CuFeO5P (space group Pnma, orthorhombic) (at 600 K) was studied in r²SCAN+U, where its cubic-to-harmonic force ratio in percent at classical thermal displacements equals 21, its percentage contribution of four-phonon processes to the scattering of heat-carrying phonons equals 17 and its percent of lattice heat conduction due to interband phonon tunneling equals 28. VTiO3 (space group R3c, rhombohedral) (at 300 K) was studied in r²SCAN+U, where its cubic-to-harmonic force ratio in percent at classical thermal displacements equals 17, its percentage contribution of four-phonon processes to the scattering of heat-carrying phonons equals 3 and its percent of lattice heat conduction due to interband phonon tunneling equals 2. CaMnTi2O6 (space group P42mc) (at 600 K) was studied in r²SCAN+U, where its cubic-to-harmonic force ratio in percent at classical thermal displacements equals 20, its percentage contribution of four-phonon processes to the scattering of heat-carrying phonons equals 15 and its percent of lattice heat conduction due to interband phonon tunneling equals 57. In4BiAgS8 (space group R3m, rhombohedral) (at 300 K) was studied in DFT-r2SCAN, where its cubic-to-harmonic force ratio in percent at classical thermal displacements equals 20, its percentage contribution of four-phonon processes to the scattering of heat-carrying phonons equals 12 and its percent of lattice heat conduction due to interband phonon tunneling equals 13. Within DFT-r2SCAN, B2 RuV (space group Pm-3m, cubic) (at 600 K) is found to have a cubic-to-harmonic force ratio in percent at classical thermal displacements of 20, a percentage contribution of four-phonon processes to the scattering of heat-carrying phonons of 18 and a percent of lattice heat conduction due to interband phonon tunneling of 2. Within DFT-r2SCAN, Cs3(B12H12)Cl (space group R-3m) (at 300 K) is found to have a cubic-to-harmonic force ratio in percent at classical thermal displacements of 16. Within DFT-r2SCAN, GaIrRuHf (space group F-43m, cubic) (at 600 K) is found to have a cubic-to-harmonic force ratio in percent at classical thermal displacements of 15, a percentage contribution of four-phonon processes to the scattering of heat-carrying phonons of 16 and a percent of lattice heat conduction due to interband phonon tunneling of 2. Zn2MgAs2 (space group P-3m1, trigonal) (at 300 K) was studied in DFT-r2SCAN, where its cubic-to-harmonic force ratio in percent at classical thermal displacements equals 26, its percentage contribution of four-phonon processes to the scattering of heat-carrying phonons equals 11 and its percent of lattice heat conduction due to interband phonon tunneling equals 12. Ti6Ge5 (space group Ibam, orthorhombic) (at 300 K) was studied in DFT-r2SCAN, where its cubic-to-harmonic force ratio in percent at classical thermal displacements equals 13, its percentage contribution of four-phonon processes to the scattering of heat-carrying phonons equals 7 and its percent of lattice heat conduction due to interband phonon tunneling equals 6. AlInZnS4 (space group I-4, tetragonal) (at 600 K) was studied in DFT-r2SCAN, where its cubic-to-harmonic force ratio in percent at classical thermal displacements equals 26, its percentage contribution of four-phonon processes to the scattering of heat-carrying phonons equals 16 and its percent of lattice heat conduction due to interband phonon tunneling equals 3. Within r²SCAN+rVV10, ordered Rb0.5K0.5ZnSb (space group P-3m1, trigonal) (at 300 K) is found to have a cubic-to-harmonic force ratio in percent at classical thermal displacements of 22, a percentage contribution of four-phonon processes to the scattering of heat-carrying phonons of 17 and a percent of lattice heat conduction due to interband phonon tunneling of 2. Sr2BaNa3Sb3 (space group Amm2, orthorhombic) (at 600 K) was studied in r²SCAN+rVV10, where its cubic-to-harmonic force ratio in percent at classical thermal displacements equals 28, its percentage contribution of four-phonon processes to the scattering of heat-carrying phonons equals 13 and its percent of lattice heat conduction due to interband phonon tunneling equals 11.